[r2SCAN+rVV10] BaSrHfGeO6 (space group Pmmm, No. 47): unit cell volume (10 atoms) = 127.0 Å³
[HSE06] La4Mg3Ga (space group R-3m, No. 166): unit cell volume (hexagonal axes, Z = 3) = 722.3 Å³, volume per atom = 30.10 Å³
[r2SCAN+rVV10] PtCr2Se6 (space group P-31m, No. 162): unit cell volume (Z = 1) = 186.2 Å³, volume per atom = 20.69 Å³
[r2SCAN+rVV10] CsSbSe2 (space group P21/c, No. 14): unit cell volume = 562.7 Å³, number of atoms in the cell = 16
[r2SCAN+rVV10] HfSnO3 (space group R-3): unit cell volume (hexagonal axes) = 510.3 Å³, number of formula units Z = 6, volume per atom = 17.01 Å³
[PBE] matlockite-type BaFCl (space group P4/nmm, No. 129): unit cell volume (6 atoms) = 144.6 Å³
[r2SCAN] Ge2C3 (space group Cm, No. 8): unit cell volume = 214.6 Å³, number of atoms in the cell = 20
[r2SCAN+D3(BJ)] ScB3N4 (space group Imm2, No. 44): unit cell volume (16 atoms) = 168.4 Å³, volume per atom = 10.53 Å³